First-principles data

Compound & Space group & Theory & Result \\
\hline
AgHgSI & Pmma, No. 51 & DFT-PBE & unit cell volume 492.5 Å³; number of formula units Z 4 \\
Ca2LaAu6 & P6/mmm & DFT-r2SCAN & unit cell volume 209.9 Å³; number of atoms in the cell 9 \\
Sc10RuSn5N & Cm & DFT-r2SCAN & conventional cell volume (34 atoms) 718.1 Å³; volume per atom 21.12 Å³ \\
Cd2GeS4 & I-4 & PET-MAD-S 1.6 (machine-learned potential) & volume of the conventional unit cell (14 atoms) 336.0 Å³; volume per atom 24.00 Å³ \\
Na₅Cr(PO₄)₂F₂ & P-3, No. 147 & r2SCAN+U & cell volume 640.4 Å³; number of formula units Z 3 \\
Y₂CuAu & Fm-3m, No. 225 & PBEsol+U & unit cell volume 341.0 Å³; number of formula units Z 4; volume per atom 21.31 Å³ \\
CuPSe₂ & C2/c, No. 15 & r2SCAN+rVV10 & unit cell volume (Z = 8) 689.6 Å³ \\
ScAlB₄ & P6/mmm, No. 191 & DFT-r2SCAN & volume of the conventional unit cell 54.96 Å³; number of formula units Z 1 \\
AgGaSeTe & P3m1, No. 156 & DFT-PBEsol & unit cell volume (Z = 1) 87.84 Å³ \\
TlSbF₄ & C2, No. 5 & DFT-PBEsol & cell volume 233.9 Å³; number of formula units Z 2; volume per atom 19.49 Å³ \\
Hf₃Os₂RhP₃ & Amm2, No. 38 & DFT-r2SCAN & cell volume (18 atoms) 270.4 Å³ \\
SiO₂ & R32, No. 155 & DFT-r2SCAN & unit cell volume (hexagonal axes) 1031 Å³; number of atoms in the cell 54; volume per atom 19.10 Å³ \\